First-principles data

compound & method & result \\
\hline
rock salt thulium monosulfide & PBEsol & volume of the conventional unit cell (8 atoms) 162.5 Å³ \\
diamond-cubic germanium & GFN1-xTB (tight binding) & volume of the conventional unit cell (8 atoms) 195.1 Å³; volume per atom 24.39 Å³ \\